NbO6ScSr2 in P4/mmm by PW91 -> volume of the conventional unit cell 137.6 Å³, number of atoms in the cell 10